Calculated properties

Task: estimate the DFT (r2SCAN) result for Ni2Si (Fm-3m).
Answer: unit cell volume (Z = 4) 145.8 Å³ and volume per atom 12.15 Å³

Task: estimate the DFT-PBEsol result for CaTi2S4 (I4_1/amd).
Answer: unit cell volume (28 atoms) 527.9 Å³

Q: What does DFT-PBE give for LiScIr4O8 (F-43m)?
A: The unit cell volume (Z = 4) is 675.3 Å³ and the volume per atom is 12.06 Å³.

Q: What does r²SCAN+rVV10 give for CaAgSF (Ibam)?
A: The unit cell volume is 543.4 Å³, the number of formula units Z is 8 and the volume per atom is 16.98 Å³.

Task: estimate the DFT-PBEsol result for La2FeO4 (Fmmm) (remark: doubtful: it relaxed to a cell whose proportions differ from the given one's by over 8%).
Answer: unit cell volume 363.4 Å³ and number of formula units Z 4

Q: What does DFT (r2SCAN) give for CoNi8Sn2S2 (I-4m2)?
A: The unit cell volume is 338.5 Å³ and the number of formula units Z is 2.

Task: estimate the DFT (r2SCAN) result for C16 RhZr2.
Answer: unit cell volume 238.9 Å³ and number of atoms in the cell 12

Task: estimate the PBEsol, at 300 K with vibrations, on the crystal relaxed again in that result for perovskite YTiO3.
Answer: unit cell volume 227.8 Å³ and number of formula units Z 4

Task: estimate the DFT (r2SCAN) result for SiC (Imm2).
Answer: unit cell volume 90.27 Å³ and number of atoms in the cell 8

Task: estimate the DFT (LDA) result for NbMo2C2 (R-3m).
Answer: unit cell volume (hexagonal axes) 175.3 Å³ and number of formula units Z 3

Task: estimate the DFT-PBEsol result for LiCu4Zn4 (I4/mmm).
Answer: unit cell volume (18 atoms) 221.9 Å³

Q: What does DFT (r2SCAN) give for LiV4O5 (I4/m)?
A: The unit cell volume is 186.8 Å³ and the number of atoms in the cell is 20.